r2SCAN predicts that largely disordered Au3Zr on amorphous ZrO2 with 2 O/nm² between them (remark: a learned potential made the glass; this method failed its lab check) has a gate electrode EWF of 4.074 eV.